First-principles data

amorphous Zn35In33Ga32 oxide by r2SCAN+rVV10 (remark: a learned potential made the glass) => density d 5.89 g cm⁻³
non-crystalline hafnium zirconium silicon oxide (Zr/(Hf+Zr+Si) = 0.35, Si/(Hf+Zr+Si) = 0.19) by r2SCAN+rVV10 (remark: a learned potential made the glass) => volumetric mass density 6.798 g cm⁻³, modulus of elasticity in tension 140.272 GPa, ⟨CN_cation⟩ 6.035, average distance between bonded atoms 2.059 Å, E_form -3.538 eV atom⁻¹